DFT results

[r2SCAN+rVV10 with HSE06 band edges] C21H14BrClN2 [P-1], O substituting for Cl (O_{Cl}): unpaired electrons (charge 0) = 1, unpaired electrons (charge -1) = 0.00
[PET-OMat-S (machine-learned potential)] Pd4Pt2Fe4CrMn [P-1]: formation energy = -0.12 eV/atom
[r2SCAN+rVV10] AgLaBaTe2S [Cmcm]: mean phonon frequency (Ag) = 81 cm-1, mean phonon frequency (Ba) = 79 cm-1, mean phonon frequency (La) = 106 cm-1, mean phonon frequency (Te) = 98 cm-1, mean phonon frequency (S) = 201 cm-1
[r2SCAN+rVV10] Sr3TaAs3O [Pnma]: rms displacement at 298 K (As, a) = 0.103 Å, rms displacement at 298 K (As, b) = 0.100 Å, rms displacement at 298 K (As, c) = 0.103 Å, rms displacement at 298 K (O, a) = 0.087 Å, rms displacement at 298 K (O, b) = 0.098 Å, rms displacement at 298 K (O, c) = 0.102 Å
[r2SCAN] AlNb4C3 MAX phase, T = 300 K (remark: metallic, and in good metals electrons carry most of the heat; the lattice part leaves out scattering by electrons, so may be too high): electronic thermal conductivity by Wiedemann Franz at 300 K = 17 W/(m K), lattice thermal conductivity = 51 W/(m K), isotopically pure lattice thermal conductivity = 52 W/(m K), lattice thermal conductivity in 100 nm grains = 26 W/(m K), lattice thermal diffusivity = 21 mm²/s, isochoric heat capacity = 2.45 MJ/(m³ K), heat capacity weighted anharmonic linewidth percent of frequency = 0.19; vs experiment: thermal conductivity 3.9 W/(m K) (298 K, lattice part)
[HSE06] monoclinic hafnia [P2_1/c], Ca–Y complex (Ca_{Hf}–Y_{Hf}) (remark: shallow levels aren't counted): lowest stable charge = -3 e
[r2SCAN+rVV10] Sr5Sb3F [I4/mcm], (112) facet, terminated by Sb over Sr, from the bulk band edges: surface ionization energy = 3.53 eV
[HLE16] PbCd2S2Se [P1]: hole mass (harmonic mean over directions) = 0.778 m_e
[r2SCAN] Sn2LaCa [Amm2]: resistivity at 300 K (a) = 45 μΩ cm, resistivity at 300 K (b) = 220 μΩ cm, resistivity at 300 K (c) = 140 μΩ cm
[r2SCAN] B20 rhodium silicide [P2_13], (210) facet, terminated by Si over Si: work function = 4.91 eV
[r2SCAN with spin–orbit coupling] CaSO4·2H2O [C2/c]: valence spin splitting = 0.00 meV, valence spin splitting coefficient α = 0.00 eV Å, conduction spin splitting = 0.00 meV, conduction spin splitting coefficient α = 0.00 eV Å
[r2SCAN+U] Cr2Mn3Si3O12 [Ia-3d], T = 300 K: lattice thermal conductivity = 3.1 W/(m K), isotopically pure lattice thermal conductivity = 3.3 W/(m K), lattice thermal conductivity in 100 nm grains = 2.7 W/(m K), lattice thermal diffusivity = 1.1 mm²/s, isochoric heat capacity = 2.80 MJ/(m³ K), heat capacity weighted anharmonic linewidth percent of frequency = 2.5
[r2SCAN+U] Na12Co4SiO28C4P3 [P1]: volume = 11.5 Å³/atom
[r2SCAN+D4] ZnCaO2 [R-3m]: mean electron effective mass = 0.55 m_e
[r2SCAN+rVV10] AgYBaTe3 [P2_1/m]: field gradient Vzz (Y) = -1.95 ×10²¹ V/m², field gradient's asymmetry (Y) = 0.52
[HSE06] Mg2EuSb2 [P-3m1]: electronic permittivity = 9.56, refractive index = 3.09, birefringence = 0.012, reflectance below the gap = 0.261, electronic polarisability = 25.7 Å³ per formula unit
[r2SCAN] α-cadmium sulphate [Pmn2_1] (remark: without LO-TO splitting): highest zone-center phonon frequency = 1139 cm-1
[r2SCAN] HfSi2O6 [C2/c]: electron mass (at 4° from c) = 2.6 m_e, electron mass (at 4° from the normal to the bc plane) = 11 m_e, electron mass (along b) = 14 m_e
[r2SCAN] Al2CdZn2 [I4/mmm] (remark: doubtful): Drude plasma energy (along c) = 6.237 eV
[r2SCAN+rVV10] CuCsSeBr6 [C2]: nearest neighbours (Cu–Br) = 2.38 Å, nearest neighbours (Se–Br) = 2.56 Å, nearest neighbours (Cs–Br) = 3.51 Å
[r2SCAN] Hf2ZrCo3 [Cmmm]: permittivity at 633 nm (ε1) = 9.3, permittivity at 633 nm (ε2) = 15
[r2SCAN+rVV10 with HSE06 band edges] ordered InAs0.5P0.5 [I-42d], As antisite on the In site (As_{In}): emission width at 300 K (electron capture at charge +2) = 0.26 eV
[r2SCAN] W2Fe3Ir4 [C2/m]: states at the Fermi level = 0.64 per eV per atom
[r2SCAN] SiOS [I41/a]: bulk modulus = 18 GPa